Calculations on Nb3Ru4Zn (P4/mmm, tetragonal) with r2SCAN meta-GGA yield a real relative permittivity (n² − k²) at 633 nm of 17 and a dielectric loss factor ε″ at 633 nm wavelength of 33. With r2SCAN meta-GGA, we obtain for Ga4PdRh3 (Pmmm, orthorhombic) a real relative permittivity (n² − k²) at 633 nm of 0.20 and a dielectric loss factor ε″ at 633 nm wavelength of 12. With r2SCAN meta-GGA, we obtain for CaPd5Si (P4/mmm, tetragonal) a real relative permittivity (n² − k²) at 633 nm of 2.5 and a dielectric loss factor ε″ at 633 nm wavelength of 21. Calculations on Y4Au3Al (Pmm2) with r2SCAN meta-GGA yield a real relative permittivity (n² − k²) at 633 nm of -7.6 and a dielectric loss factor ε″ at 633 nm wavelength of 14. Calculations on NiSiY2 (Amm2, orthorhombic) with r2SCAN meta-GGA yield a real relative permittivity (n² − k²) at 633 nm of -1.1 and a dielectric loss factor ε″ at 633 nm wavelength of 18. Calculations on Ti8PtCu3 (P4/mmm) with r2SCAN meta-GGA yield a real relative permittivity (n² − k²) at 633 nm of -1.4 and a dielectric loss factor ε″ at 633 nm wavelength of 31. Calculations on Pd6PtCu (P4/mmm) with r2SCAN meta-GGA yield a real relative permittivity (n² − k²) at 633 nm of -17 and a dielectric loss factor ε″ at 633 nm wavelength of 19. With r2SCAN meta-GGA, we obtain for C2SeTe3Y6 (C2/m, monoclinic) a real relative permittivity (n² − k²) at 633 nm of 9.8 and a dielectric loss factor ε″ at 633 nm wavelength of 7.2.